Within r2SCAN+U, Li3Mn2Cr2O8 (space group P-1) is found to have an effective density of valence states at 300 K of 3.9e+19 per cm³, a distance to the next valence band of its spin of 0.97 eV and a distance to the valence top of the other spin of 0.95 eV.

Cs2Mg3MoF12 (space group C2/m) was studied in r2SCAN+U, where its effective density of valence states at 300 K equals 1.3e+21 per cm³, its distance to the next valence band of its spin equals 0.10 eV and its distance to the valence top of the other spin equals 1.06 eV.

the magnesium cobalt oxide MgCoO3 (space group Pnma) was studied in r2SCAN+U, where its effective density of valence states at 300 K equals 1.4e+20 per cm³, its distance to the next valence band of its spin equals 0.00 eV and its distance to the valence top of the other spin equals 0.28 eV.

Within r²SCAN, Am1 C2 Li1 N4 (space group P2_1/m) is found to have an effective density of valence states at 300 K of 5.2e+19 per cm³, a distance to the next valence band of its spin of 0.00 eV and a distance to the valence top of the other spin of 1.03 eV.

the strontium tin vanadium oxide Sr2SnVO6 (space group P2_1/c) was studied in r2SCAN+U, where its effective density of valence states at 300 K equals 4.3e+20 per cm³, its distance to the next valence band of its spin equals 0.00 eV and its distance to the valence top of the other spin equals 1.32 eV.

Within r²SCAN, Cu17Mg7O24 (space group Pmm2) is found to have an effective density of valence states at 300 K of 3.6e+19 per cm³, a distance to the next valence band of its spin of 0.33 eV and a distance to the valence top of the other spin of 0.41 eV.

Within r²SCAN, Cd1 O11 P3 Ra2 (space group Imm2) is found to have an effective density of valence states at 300 K of 4.1e+20 per cm³, a distance to the next valence band of its spin of 0.00 eV and a distance to the valence top of the other spin of 0.07 eV.

the nickel iron vanadium oxide NiFeV4O12 (space group C2) was studied in r2SCAN+U, where its effective density of valence states at 300 K equals 6.5e+20 per cm³, its distance to the next valence band of its spin equals 1.78 eV and its distance to the valence top of the other spin equals 1.38 eV.

Within r2SCAN+rVV10, the calcium plutonium chloride CaPuCl6 (space group R-3) is found to have an effective density of valence states at 300 K of 9.1e+19 per cm³, a distance to the next valence band of its spin of 0.15 eV and a distance to the valence top of the other spin of 0.70 eV.

Within r²SCAN, the potassium calcium cadmium fluoride KCaCd2F8 (space group Pmmm) is found to have an effective density of valence states at 300 K of 5.6e+20 per cm³, a distance to the next valence band of its spin of 0.00 eV and a distance to the valence top of the other spin of 0.01 eV.

ScPuO4 (space group R-3m) was studied in r²SCAN, where its effective density of valence states at 300 K equals 1e+20 per cm³, its distance to the next valence band of its spin equals 0.00 eV and its distance to the valence top of the other spin equals 1.04 eV.

the rubidium calcium neptunium sulfide Rb3Ca2NpS6 (space group C2/m) was studied in r2SCAN+rVV10, where its effective density of valence states at 300 K equals 2.5e+20 per cm³, its distance to the next valence band of its spin equals 0.07 eV and its distance to the valence top of the other spin equals 0.61 eV.